Simulation summary

orthorhombic MgSiN2 (Pna21) (+2.25% biaxial strain in the (100) plane) was studied in MS-PBEl, where its cell volume per atom equals 11.1 Å3/atom.

CaPd2Ge2 (I4/mmm) was studied in LDA, where its cell volume per atom equals 17.8 Å3/atom.

Within r²SCAN, Ca4Ga3Si (Pmm2, orthorhombic) is found to have a cell volume per atom of 25.7 Å3/atom.

Within HSE06+D3(BJ), Bi2Se2BrCl (Pm, monoclinic) is found to have a cell volume per atom of 29.4 Å3/atom.